Simulation summary

compound, symmetry, theory, result
Y2ZrN3, P-3m1, PET-OMat-S (machine-learned potential), unit cell volume (Z = 1) 82.07 Å³; volume per atom 13.68 Å³
Ag₂CuRu, P4mm, HSE06, unit cell volume 60.02 Å³; number of atoms in the cell 4; volume per atom 15.00 Å³